At the r²SCAN level, Zr3NiIrAuZn3 [P-6] shows an absorption cross section per unit volume of a small sphere in water from 400 to 700 nm of 14 μm²/μm³ and an absorption cross section per unit volume of a small sphere in water from 700 to 1350 nm of 5.4 μm²/μm³.
At the r²SCAN level, TiNbWIr intermetallic [F-43m] shows an absorption cross section per unit volume of a small sphere in water from 400 to 700 nm of 8.0 μm²/μm³ and an absorption cross section per unit volume of a small sphere in water from 700 to 1350 nm of 2.1 μm²/μm³.
At the r²SCAN level, Sc4RhGa3 intermetallic [P4/mmm] shows an absorption cross section per unit volume of a small sphere in water from 400 to 700 nm of 15 μm²/μm³ and an absorption cross section per unit volume of a small sphere in water from 700 to 1350 nm of 3.7 μm²/μm³.
At the r²SCAN level, TiNbAuGa intermetallic [Pmmm] shows an absorption cross section per unit volume of a small sphere in water from 400 to 700 nm of 16 μm²/μm³ and an absorption cross section per unit volume of a small sphere in water from 700 to 1350 nm of 5.5 μm²/μm³.
According to r²SCAN, Ba2PtIn7 intermetallic [P-4m2] has an absorption cross section per unit volume of a small sphere in water from 400 to 700 nm of 17 μm²/μm³ and an absorption cross section per unit volume of a small sphere in water from 700 to 1350 nm of 5.5 μm²/μm³.
According to r²SCAN, Nb2BN [Cmcm] has an absorption cross section per unit volume of a small sphere in water from 400 to 700 nm of 12 μm²/μm³ and an absorption cross section per unit volume of a small sphere in water from 700 to 1350 nm of 5.7 μm²/μm³.
At the r²SCAN level, the yttrium zirconium nickel telluride Y3Zr3NiTe2 [P-62m] shows an absorption cross section per unit volume of a small sphere in water from 400 to 700 nm of 15 μm²/μm³ and an absorption cross section per unit volume of a small sphere in water from 700 to 1350 nm of 6.2 μm²/μm³.
According to r²SCAN, ordered YAgGe0.5Si0.5 [P-6m2] has an absorption cross section per unit volume of a small sphere in water from 400 to 700 nm of 20 μm²/μm³ and an absorption cross section per unit volume of a small sphere in water from 700 to 1350 nm of 3.9 μm²/μm³.
According to r²SCAN, CsPo2O6 [Fd-3m] has an absorption cross section per unit volume of a small sphere in water from 400 to 700 nm of 8.3 μm²/μm³ and an absorption cross section per unit volume of a small sphere in water from 700 to 1350 nm of 21 μm²/μm³.
At the r²SCAN level, Sc2MoRu5B2 [P4/mbm] shows an absorption cross section per unit volume of a small sphere in water from 400 to 700 nm of 8.0 μm²/μm³ and an absorption cross section per unit volume of a small sphere in water from 700 to 1350 nm of 3.8 μm²/μm³.
At the r²SCAN level, WRu2Be intermetallic [Fm-3m] shows an absorption cross section per unit volume of a small sphere in water from 400 to 700 nm of 4.4 μm²/μm³ and an absorption cross section per unit volume of a small sphere in water from 700 to 1350 nm of 1.6 μm²/μm³.
At the r²SCAN level, LaIr4Se8 [R-3m] shows an absorption cross section per unit volume of a small sphere in water from 400 to 700 nm of 8.2 μm²/μm³ and an absorption cross section per unit volume of a small sphere in water from 700 to 1350 nm of 1.2 μm²/μm³.